Simulation summary

| Crystal | Method | Remark | Result |
|---|---|---|---|
| amorphous As17Se58Te13S12 | r2SCAN+rVV10 | a learned potential made the glass; this method failed its lab check; its conductivities tend to be low | thermal conductivity at 100 K from Allen-Feldman theory 0.124 W/m·K; thermal conductivity at 150 K from Allen-Feldman theory 0.129 W/m·K; thermal conductivity at 200 K from Allen-Feldman theory 0.131 W/m·K; thermal conductivity at 250 K from Allen-Feldman theory 0.132 W/m·K; thermal conductivity at 400 K from Allen-Feldman theory 0.134 W/m·K; thermal conductivity at 500 K from Allen-Feldman theory 0.134 W/m·K |
| Te0.45S0.35Si0.15Ge0.05 glass | r2SCAN+rVV10 | a learned potential made the glass; the alloy has partly unmixed; this method failed its lab check; its conductivities tend to be low | thermal conductivity at 600 K from Allen-Feldman theory 0.132 W/m·K |
| amorphous Pb45Nb27Zr20Bi8 oxide | r2SCAN+rVV10 | a learned potential made the glass; the cells have voids; this method failed its lab check; its conductivities tend to be low | thermal conductivity at 100 K from Allen-Feldman theory 0.258 W/m·K; thermal conductivity at 150 K from Allen-Feldman theory 0.346 W/m·K; thermal conductivity at 200 K from Allen-Feldman theory 0.410 W/m·K; thermal conductivity at 250 K from Allen-Feldman theory 0.455 W/m·K; thermal conductivity at 400 K from Allen-Feldman theory 0.527 W/m·K; thermal conductivity at 500 K from Allen-Feldman theory 0.549 W/m·K |
| Bi0.35Al0.19Te0.46O1.73 glass | r2SCAN+rVV10 | a learned potential made the glass; this method failed its lab check; its conductivities tend to be low | thermal conductivity at 600 K from Allen-Feldman theory 0.539 W/m·K |
| amorphous La56Sr19Zr17Ti8 oxide | r2SCAN+rVV10 | a learned potential made the glass; this method failed its lab check; its conductivities tend to be low | thermal conductivity at 600 K from Allen-Feldman theory 0.829 W/m·K |
| amorphous Ge19Te44S37 | r2SCAN+rVV10 | a learned potential made the glass; the alloy has partly unmixed; this method failed its lab check; its conductivities tend to be low | thermal conductivity at 100 K from Allen-Feldman theory 0.122 W/m·K; thermal conductivity at 150 K from Allen-Feldman theory 0.131 W/m·K; thermal conductivity at 200 K from Allen-Feldman theory 0.135 W/m·K; thermal conductivity at 250 K from Allen-Feldman theory 0.137 W/m·K; thermal conductivity at 400 K from Allen-Feldman theory 0.140 W/m·K; thermal conductivity at 500 K from Allen-Feldman theory 0.141 W/m·K |
| silicon-carbon-nitrogen-hydrogen glass (38 at.% Si, 21 at.% C, 12 at.% N and 29 at.% H, ρ = 2.510 g/cm³) | r2SCAN+rVV10 | a learned potential made the glass; this method failed its lab check; its conductivities tend to be low | thermal conductivity at 600 K from Allen-Feldman theory 1.27 W/m·K |
| Ta0.75Ti0.15Ba0.1O2.27 glass | r2SCAN+rVV10 | a learned potential made the glass; this method failed its lab check; its conductivities tend to be low | thermal conductivity at 600 K from Allen-Feldman theory 0.790 W/m·K |
| amorphous Ge44Se28Te28 | r2SCAN+rVV10 | a learned potential made the glass; this method failed its lab check; its conductivities tend to be low | thermal conductivity at 100 K from Allen-Feldman theory 0.158 W/m·K; thermal conductivity at 150 K from Allen-Feldman theory 0.166 W/m·K; thermal conductivity at 200 K from Allen-Feldman theory 0.169 W/m·K; thermal conductivity at 250 K from Allen-Feldman theory 0.171 W/m·K; thermal conductivity at 400 K from Allen-Feldman theory 0.173 W/m·K; thermal conductivity at 500 K from Allen-Feldman theory 0.173 W/m·K |
| Ta0.59La0.41O2.09 glass | r2SCAN+rVV10 | a learned potential made the glass; this method failed its lab check; its conductivities tend to be low | thermal conductivity at 100 K from Allen-Feldman theory 0.365 W/m·K; thermal conductivity at 150 K from Allen-Feldman theory 0.482 W/m·K; thermal conductivity at 200 K from Allen-Feldman theory 0.569 W/m·K; thermal conductivity at 250 K from Allen-Feldman theory 0.632 W/m·K; thermal conductivity at 400 K from Allen-Feldman theory 0.735 W/m·K; thermal conductivity at 500 K from Allen-Feldman theory 0.767 W/m·K |
| amorphous Al70Mg24La6 oxide | r2SCAN+rVV10 | a learned potential made the glass; this method failed its lab check; its conductivities tend to be low | thermal conductivity at 100 K from Allen-Feldman theory 0.520 W/m·K; thermal conductivity at 150 K from Allen-Feldman theory 0.820 W/m·K; thermal conductivity at 200 K from Allen-Feldman theory 1.05 W/m·K; thermal conductivity at 250 K from Allen-Feldman theory 1.21 W/m·K; thermal conductivity at 400 K from Allen-Feldman theory 1.49 W/m·K; thermal conductivity at 500 K from Allen-Feldman theory 1.57 W/m·K |
| silicon yttrium calcium oxynitride glass (Si0.55Y0.36Ca0.09O0.643N0.725) | r2SCAN+rVV10 | a learned potential made the glass; this method failed its lab check; its conductivities tend to be low | thermal conductivity at 600 K from Allen-Feldman theory 0.949 W/m·K |